DFT results

W₂MoReS₈ [Pm], 2D form, 1-layer
functional: PBE+D3(BJ)
cleavage energy: 0.59 J/m^2

Bi₂Sb₂Te₅Se [Cm], 2D form, thickness of 2 layers
functional: PBE+D3(BJ)
cleavage energy: 0.45 J/m^2